Compound & Symmetry & Case & Theory & Softest optical mode frequency at q = 0 (negative if unstable) [cm⁻¹] \\
\hline
cubic lanthanum gallium carbide La$_3$GaC & Pm-3m & - & PET-OMat-S (machine-learned potential) & -135.4 \\
chalcopyrite CdGeP2 & I-42d & -0.5% uniaxial strain along [001] & HSE06 & 66.68 \\